We ran PET-OMat-S (machine-learned potential) on Au3Ni2PdSn6 [No. 164] and found that its conventional cell volume is 249.5 Å³, its number of formula units Z is 1 and its volume per atom is 20.80 Å³.